Simulation summary

Q: What does SCAN+rVV10 give for tetragonal Zr$_2$TiGa intermetallic (space group #123)?
A: The cell volume V (Z = 1) is 75.38 Å³ and the volume per atom is 18.85 Å³.

Q: What does MACE-MPA-0 (machine-learned potential) give for monoclinic Ti$_2$SiO$_6$ (space group #9)?
A: The cell volume V (36 atoms) is 620.7 Å³.

Task: estimate the DFT-PBEsol result for cubic Li$_3$In intermetallic (space group #225).
Answer: cell volume V (Z = 4) 283.7 Å³

Q: What does DFT-PBEsol give for SiGeS4 (space group C2)?
A: The cell volume V is 1081 Å³ and the number of formula units Z is 8.

Task: estimate the DFT-PBEsol result for tetragonal RhNi$_2$Zn$_3$ intermetallic (space group #123).
Answer: cell volume V (6 atoms) 72.22 Å³ and volume per atom 12.04 Å³

Q: What does DFT-r2SCAN give for cubic MgYPdRh intermetallic (space group #216)?
A: The cell volume V is 289.9 Å³ and the number of atoms in the cell is 16.

Q: What does DFT-HSE06 give for hexagonal hafnium molybdenum nitride (HfMoN$_2$) (space group #194)?
A: The cell volume V (Z = 2) is 88.00 Å³.

Q: What does DFT-r2SCAN give for monoclinic MgAl$_2$Se$_2$Te$_2$ (space group #5)?
A: The cell volume V (Z = 2) is 408.3 Å³.

Q: What does DFT-r2SCAN give for rhombohedral lithium strontium phosphide (Li$_4$SrP$_2$) (space group #166)?
A: The cell volume V (hexagonal axes) is 374.2 Å³ and the number of atoms in the cell is 21.

Task: estimate the DFT-PBEsol result for tetragonal Ru$_3$RhAl$_4$ intermetallic (space group #139).
Answer: cell volume V 210.3 Å³ and number of formula units Z 2

Task: estimate the HSE06+D3 result for tetragonal silver gallium telluride (AgGaTe$_2$) (space group #122).
Answer: cell volume V 467.5 Å³, number of atoms in the cell 16 and volume per atom 29.22 Å³

Task: estimate the PET-MAD-S 1.6 (machine-learned potential) result for tetragonal sodium silver scandium telluride (NaAgSc$_2$Te$_4$) (space group #123).
Answer: cell volume V 215.7 Å³, number of formula units Z 1 and volume per atom 26.96 Å³

Q: What does DFT-r2SCAN give for MgAg2SiSe4 (space group Pmn21)?
A: The cell volume V is 401.5 Å³ and the number of formula units Z is 2.

Task: estimate the DFT (LDA) result for klockmannite copper(II) selenide (space group #194).
Answer: cell volume V 225.3 Å³, number of atoms in the cell 12 and volume per atom 18.77 Å³

Task: estimate the MACE-MPA-0 (machine-learned potential) result for Sc2OSeTe (space group R3m).
Answer: cell volume V (hexagonal axes) 298.2 Å³ and number of atoms in the cell 15

Q: What does DFT-PBEsol give for rhombohedral yttrium iridium oxide (Y$_6$IrO$_{12}$) (space group #148)?
A: The cell volume V (hexagonal axes, 57 atoms) is 755.7 Å³.

Task: estimate the r2SCAN+rVV10 result for rutile HfO2 (space group P42/mnm).
Answer: cell volume V (6 atoms) 74.00 Å³ and volume per atom 12.33 Å³

Task: estimate the DFT-HSE06 result for La2BeO4 (space group Pnma).
Answer: cell volume V (28 atoms) 417.8 Å³ and volume per atom 14.92 Å³

Task: estimate the r2SCAN+rVV10 result for Ga4SbAs3 (space group P-43m).
Answer: cell volume V 191.5 Å³ and number of formula units Z 1

Task: estimate the DFT-r2SCAN result for B2 RhGa (space group Pm-3m).
Answer: cell volume V (2 atoms) 27.18 Å³

Task: estimate the DFT-r2SCAN result for monoclinic magnesium silver indium telluride (MgAgInTe$_3$) (space group #8).
Answer: cell volume V 408.6 Å³ and number of atoms in the cell 12

Task: estimate the DFT-r2SCAN result for orthorhombic TiTaW$_4$ intermetallic (space group #65).
Answer: cell volume V (Z = 2) 194.5 Å³ and volume per atom 16.21 Å³

Task: estimate the DFT-r2SCAN result for trigonal copper zinc oxide (CuZn$_{35}$O$_{36}$) (space group #156).
Answer: cell volume V (72 atoms) 850.3 Å³

Q: What does DFT-PBEsol give for cubic cobalt palladium germanide (Co$_2$PdGe) (space group #225)?
A: The cell volume V is 196.7 Å³ and the number of formula units Z is 4.

Task: estimate the DFT-PBEsol result for tetragonal Ba$_2$Cd$_2$As$_2$O (space group #139).
Answer: cell volume V (Z = 2) 351.5 Å³ and volume per atom 25.11 Å³

Task: estimate the DFT-r2SCAN result for Zr4AgIn3 (space group I4/mmm).
Answer: cell volume V 342.1 Å³, number of formula units Z 2 and volume per atom 21.38 Å³

Task: estimate the SevenNet-0 (machine-learned potential) result for monoclinic lanthanum dititanate.
Answer: cell volume V (Z = 4) 574.2 Å³

Task: estimate the DFT-r2SCAN result for monoclinic Sr$_2$YSbO$_6$ (space group #12).
Answer: cell volume V 281.8 Å³ and number of atoms in the cell 20

Q: What does DFT (LDA) give for rhombohedral KNa$_2$Au$_3$SbAs (space group #160)?
A: The cell volume V (hexagonal axes) is 559.8 Å³ and the number of formula units Z is 3.

Q: What does PET-OMAD-S (machine-learned potential) give for rhombohedral mercury zinc telluride (HgZnTe$_2$) (space group #160)?
A: The cell volume V (hexagonal axes, 12 atoms) is 374.7 Å³ and the volume per atom is 31.22 Å³.

Task: estimate the DFT-r2SCAN result for orthorhombic Ti$_2$GeO$_6$ (space group #72).
Answer: cell volume V (36 atoms) 620.3 Å³

Task: estimate the DFT-PBEsol result for triclinic NaLiLa$_2$Hf$_4$O$_{12}$ (space group #1).
Answer: cell volume V 257.5 Å³ and number of formula units Z 1